orthorhombic F6InTlZn [#62] was studied in derived from HSE06, and from the study of self-trapping (r2SCAN, with the carrier's self-interaction removed), with any spin-orbit correction, where its calculated Eg (incl. any SOC shift) − STH level depth equals 2.69 eV.